Calculated properties

iron molybdenum nitride Fe<sub>2</sub>Mo<sub>3</sub>N<sub>6</sub> in P6<sub>3</sub>/mcm, no. 193
functional: r2SCAN meta-GGA
density: 7.15 g/cm^3
ΔE vs. competing phases: 21 meV per atom
cohesive energy E<sub>c</sub>: 5.40 eV atom⁻¹
DOS at E<sub>F</sub>: 0.04 per eV per atom

La2O3 in Pnma
functional: r2SCAN meta-GGA
density: 6.79 g/cm^3
ΔE vs. competing phases: 102 meV per atom
cohesive energy E<sub>c</sub>: 6.86 eV atom⁻¹
experiment: La2O3 (P-3m1): density 6.51 g/cm³ (approximate), cohesive energy 7.052 eV per atom (heats of formation)